DFT results

Al<sub>2</sub>MgSe<sub>4</sub> (P-42m) was studied in PET-OMAD-S (machine-learned potential), where its unit cell volume (Z = 1) equals 173.3 Å³ and its volume per atom equals 24.75 Å³. Within r2SCAN, Pb<sub>5</sub>Sn<sub>3</sub>Ir<sub>4</sub> (P-43m) is found to have a cell volume V of 279.7 Å³ and a number of atoms in the cell of 12.